Compound  Symmetry  Theory  Result
monoclinic YIn2AlS6 (yttrium indium aluminum sulfide)  C2/c, #15  DFT-HSE06  calculated least direct gap 2.92 eV; calculated band gap with spin-orbit coupling 2.75 eV
triclinic C17H16N2O4  P-1, #2  DFT-HSE06  calculated least direct gap 4.22 eV; calculated band gap with spin-orbit coupling 4.16 eV
rhombohedral nickelic sulfate  R-3, #148  DFT-HSE06  calculated least direct gap 1.03 eV
CdGaAlTeS3  P1  DFT-HSE06  calculated least direct gap 3.05 eV; calculated band gap with spin-orbit coupling 2.98 eV; calculated least direct gap with spin-orbit coupling 2.98 eV
monoclinic GeSiH3  C2/m, #12  DFT-HSE06  calculated least direct gap 3.27 eV
YbLu2Po4  P2/m  DFT-HSE06  calculated least direct gap 0.74 eV; calculated band gap with spin-orbit coupling 0.00 eV
triclinic RaPd(IO3)4  P1, #1  DFT-r2SCAN  calculated least direct gap 2.42 eV; calculated band gap with spin-orbit coupling 2.28 eV
triclinic C15H10ClNOS2  P-1, #2  DFT-HSE06  calculated least direct gap 3.44 eV; calculated band gap with spin-orbit coupling 3.39 eV
cubic RbBaAlH6 (rubidium barium aluminum hydride)  F-43m, #216  DFT-r2SCAN  calculated least direct gap 3.70 eV
monoclinic K3SiPo3  C2/m, #12  r2SCAN+rVV10  calculated least direct gap 1.82 eV; calculated band gap with spin-orbit coupling 1.23 eV
monoclinic NiVO4 (nickel vanadium oxide)  C2/m, #12  r2SCANh  calculated least direct gap 1.30 eV; density 4.39 g/cm³
Na2HgGeBr6  R3  r2SCAN+rVV10  calculated least direct gap 2.40 eV; calculated band gap with spin-orbit coupling 2.31 eV